Simulation summary

According to r2SCAN, MgGeN$_2$ (magnesium germanium nitride) in P6$_3$/mmc (with the lattice vectors of FeGeN$_2$) has an average nearest-neighbor distance ⟨d$_{NN}$⟩ of 1.794 angstrom and a ⟨d$_{NN}$⟩ (Mg site, 6-fold coordination) of 2.048 angstrom. According to r2SCAN, CaSr3S4 in P4/mmm (+3% biaxial strain in the (100) plane, other dimensions held) has an average nearest-neighbor distance ⟨d$_{NN}$⟩ of 3.003 angstrom, a distance from strontium to the closest atom in its first coordination shell of 3.008 angstrom and a distance from strontium to the furthest atom in its first coordination sphere of 3.157 angstrom. At the r2SCAN level, YPt$_2$In (010) in P2$_1$/m (slab thickness = 4.4 Å) shows an average nearest-neighbor distance ⟨d$_{NN}$⟩ of 2.649 angstrom, a geometric slab thickness excluding atomic radii of 2.369 angstrom and a minimum interatomic distance of 2.624 angstrom. At the r2SCAN level, Pd$_4$Au$_3$Al in I4/mmm (with the lattice vectors of Pd$_4$Zn$_3$Al) shows an average nearest-neighbor distance ⟨d$_{NN}$⟩ of 2.613 angstrom and a ⟨d$_{NN}$⟩ (Au site, 14-fold coordination) of 2.813 angstrom. At the r2SCAN level, VCu in P4/mmm (remark: doubtful) shows an average nearest-neighbor distance ⟨d$_{NN}$⟩ of 2.486 angstrom, an a of 2.486 angstrom and a lattice constant c of 3.972 angstrom. At the r2SCAN level, ScPt$_4$Al$_3$ (11-20) in R-3m (slab thickness = 8.6 Å) shows an average nearest-neighbor distance ⟨d$_{NN}$⟩ of 2.562 angstrom, a geometric slab thickness excluding atomic radii of 6.477 angstrom and a minimum interatomic distance of 2.489 angstrom. At the r2SCAN level, TaRhCu$_2$ in Pmmn (with the lattice vectors of TaNiCu$_2$) shows an average nearest-neighbor distance ⟨d$_{NN}$⟩ of 2.542 angstrom and a ⟨d$_{NN}$⟩ (Rh site, 12-fold coordination) of 2.624 angstrom. At the r2SCAN level, InAl$_2$P$_3$ in I-4m2 (+2% biaxial strain in (001), no Poisson relaxation) shows an average nearest-neighbor distance ⟨d$_{NN}$⟩ of 2.437 angstrom, a distance from aluminum to the closest atom in its first coordination shell of 2.410 angstrom and a distance from aluminum to the furthest atom in its first coordination sphere of 2.423 angstrom. According to r2SCAN, ordered Hf$_{0.5}$Zr$_{0.5}$Ge in R-3m (with the lattice vectors of HfTiGe$_2$) has an average nearest-neighbor distance ⟨d$_{NN}$⟩ of 2.644 angstrom and a ⟨d$_{NN}$⟩ (Zr site, 6-fold coordination) of 2.658 angstrom. At the r2SCAN level, HgCdSTe in R3m (on the lattice of HgZnSTe) shows an average nearest-neighbor distance ⟨d$_{NN}$⟩ of 2.539 angstrom and a ⟨d$_{NN}$⟩ (Cd site, 4-fold coordination) of 2.608 angstrom. According to r2SCAN, BaPt$_4$Cd in F-43m (with the lattice vectors of BaPt$_4$In) has an average nearest-neighbor distance ⟨d$_{NN}$⟩ of 2.902 angstrom and a ⟨d$_{NN}$⟩ (Cd site, 16-fold coordination) of 3.267 angstrom. At the r2SCAN level, Hf2ZrGe2 in P4/mbm (on the lattice of Hf2VGe2) shows an average nearest-neighbor distance ⟨d$_{NN}$⟩ of 2.569 angstrom and a ⟨d$_{NN}$⟩ (Zr site, 4-fold coordination) of 2.643 angstrom. At the r2SCAN level, Mg2CdZn3O6 in P3m1 (+1.6% biaxial strain in the (10-10) plane, other dimensions held) shows an average nearest-neighbor distance ⟨d$_{NN}$⟩ of 2.153 angstrom, a distance from zinc to the closest atom in its first coordination shell of 2.136 angstrom and a distance from zinc to the furthest atom in its first coordination sphere of 2.188 angstrom. According to r2SCAN+D3(BJ), romarchite (stannous oxide) (shear strain of +2.4% between the [001] and [110] directions) has an average nearest-neighbor distance ⟨d$_{NN}$⟩ of 2.215 angstrom, a distance from oxygen to the closest atom in its first coordination shell of 2.215 angstrom and a distance from oxygen to the furthest atom in its first coordination sphere of 2.218 angstrom. According to rVV10, YOF in R-3m (on the lattice of BiOF) has an average nearest-neighbor distance ⟨d$_{NN}$⟩ of 2.378 angstrom and a ⟨d$_{NN}$⟩ (Y site, 8-fold coordination) of 2.499 angstrom. According to r2SCAN, ordered SnS$_{0.25}$Se$_{0.5}$Te$_{0.25}$ in P2/m (with the lattice vectors of Pb$_4$SSe$_2$Te) has an average nearest-neighbor distance ⟨d$_{NN}$⟩ of 3.076 angstrom and a ⟨d$_{NN}$⟩ (Sn site, 6-fold coordination) of 3.113 angstrom. At the HSE06 level, beta-TaNO (100) (slab thickness = 14.7 Å) shows an average nearest-neighbor distance ⟨d$_{NN}$⟩ of 1.991 angstrom, a geometric slab thickness excluding atomic radii of 13.98 angstrom and a minimum interatomic distance of 1.899 angstrom. According to r2SCAN, Ru2SiGe3 in P3m1 (on the lattice of Sn2SiGe3) (remark: doubtful: a control may not isolate what it is meant to, or may not be quite as described) has an average nearest-neighbor distance ⟨d$_{NN}$⟩ of 2.364 angstrom and a ⟨d$_{NN}$⟩ (Ru site, 4-fold coordination) of 2.411 angstrom. According to r2SCAN, Ir$_2$MnTe$_6$ (010) in C2/m (slab thickness = 7.9 Å) has an average nearest-neighbor distance ⟨d$_{NN}$⟩ of 2.574 angstrom, a geometric slab thickness excluding atomic radii of 6.621 angstrom and a minimum interatomic distance of 2.490 angstrom. At the r2SCAN level, ordered GaSb$_{0.5}$As$_{0.5}$ in P-6m2 (with the lattice vectors of Al$_2$SbAs) shows an average nearest-neighbor distance ⟨d$_{NN}$⟩ of 2.688 angstrom and a mean distance between the Ga site and its first-shell neighbors of 2.775 angstrom. According to HSE06, Rb$_2$PbF$_2$I$_4$ in I4/mmm (with the lattice vectors of Cs$_2$PbF$_2$I$_4$) has an average nearest-neighbor distance ⟨d$_{NN}$⟩ of 2.900 angstrom and a ⟨d$_{NN}$⟩ (Rb site, 12-fold coordination) of 4.114 angstrom. According to r2SCAN, Ti$_2$W$_3$ in R-3m (+3% biaxial strain in (0001), no Poisson relaxation) has an average nearest-neighbor distance ⟨d$_{NN}$⟩ of 2.717 angstrom, a distance from tungsten to the closest atom in its first coordination shell of 2.639 angstrom and a distance from tungsten to the furthest atom in its first coordination sphere of 2.837 angstrom. At the HSE06 level, La$_7$YO$_{12}$ in Pm (+1.6% biaxial strain in (001), no Poisson relaxation) shows an average nearest-neighbor distance ⟨d$_{NN}$⟩ of 2.387 angstrom, a distance from lanthanum to the closest atom in its first coordination shell of 2.341 angstrom and a distance from lanthanum to the furthest atom in its first coordination sphere of 2.814 angstrom. At the r2SCAN+D3(BJ) level, orthorhombic molybdenum hexafluoride (uniaxial strain ∥ [001]: +1.5%, transverse dimensions constant) shows an average nearest-neighbor distance ⟨d$_{NN}$⟩ of 1.836 angstrom, a distance from molybdenum to the closest atom in its first coordination shell of 1.835 angstrom and a distance from molybdenum to the furthest atom in its first coordination sphere of 1.840 angstrom. According to r2SCAN, RuPb in Pm-3m (with the lattice vectors of RuSn) has an average nearest-neighbor distance ⟨d$_{NN}$⟩ of 2.779 angstrom and a ⟨d$_{NN}$⟩ (Pb site, 8-fold coordination) of 2.779 angstrom. According to PBEsol, Rh$_5$Co in P4/mmm (uniaxial strain ∥ [001]: -3%, transverse dimensions constant) has an average nearest-neighbor distance ⟨d$_{NN}$⟩ of 2.573 angstrom, a distance from cobalt to the closest atom in its first coordination shell of 2.512 angstrom and a distance from cobalt to the furthest atom in its first coordination sphere of 2.660 angstrom. According to r2SCAN, ordered Ti$_{0.5}$Zr$_{0.5}$O$_2$ in Pmc2$_1$ (with the lattice vectors of TiGeO$_4$) has an average nearest-neighbor distance ⟨d$_{NN}$⟩ of 1.905 angstrom and a ⟨d$_{NN}$⟩ (Zr site, 5-fold coordination) of 2.034 angstrom. At the r2SCAN level, Rb2MgGeTe4 in I-42m (+1.6% biaxial strain in the (100) plane, other dimensions held) shows an average nearest-neighbor distance ⟨d$_{NN}$⟩ of 2.915 angstrom, a distance from magnesium to the closest atom in its first coordination shell of 2.858 angstrom and a distance from magnesium to the furthest atom in its first coordination sphere of 2.858 angstrom. At the HSE06 level, ordered Rb$_2$Te$_{0.5}$Se$_{0.5}$S$_2$ in Cm (on the lattice of Cs4TeSeS4) shows an average nearest-neighbor distance ⟨d$_{NN}$⟩ of 2.799 angstrom and a mean distance between the Rb site and its first-shell neighbors of 3.894 angstrom. At the r2SCAN level, TiAl$_7$ in Fm-3m (+2% biaxial strain in (001), no Poisson relaxation) shows an average nearest-neighbor distance ⟨d$_{NN}$⟩ of 2.849 angstrom, a distance from aluminum to the closest atom in its first coordination shell of 2.849 angstrom and a distance from aluminum to the furthest atom in its first coordination sphere of 2.877 angstrom. According to PBEsol, ordered Hf$_2$In$_{0.5}$Ga$_{0.5}$ in C2/m (with the lattice vectors of Ti$_4$InGa) has an average nearest-neighbor distance ⟨d$_{NN}$⟩ of 2.759 angstrom and a ⟨d$_{NN}$⟩ (Hf site, 12-fold coordination) of 2.890 angstrom. At the r2SCAN level, AgInGa$_5$ in P4/mmm (+2.4% biaxial strain in (110), no Poisson relaxation) shows an average nearest-neighbor distance ⟨d$_{NN}$⟩ of 2.905 angstrom, a distance from silver to the closest atom in its first coordination shell of 2.887 angstrom and a distance from silver to the furthest atom in its first coordination sphere of 2.956 angstrom.